Simulation summary

DFT (r2SCAN) gives PtCdF6 in R-3, #148 a 1D u_rms(Cd) at 298 K of 0.127 Å, a 1D u_rms(Pt) at 298 K of 0.111 Å and a 1D u_rms(F) at 298 K of 0.151 Å.
r2SCAN+rVV10 predicts that the monolayer PtTe2/Ag(100) interface has a work of adhesion W_adh for rigid separation of 0.953 J/m2, an interfacial spacing of 2.62 Å and a contact work function of 4.36 eV.
r2SCAN with HSE06 band edges predicts that a substitutional La impurity at the Ca site in post-titanite CaGe2O5 (at the chemical potential limit most favorable to the defect) has a defect formation energy at the valence band maximum (q = +1) of -3.06 eV and a defect formation energy at the valence band maximum (q = 0) of 1.78 eV.
DFT-PBEsol predicts that PbMn2 in P6_3/mmc, #194 has an E_form of 0.57 eV atom⁻¹.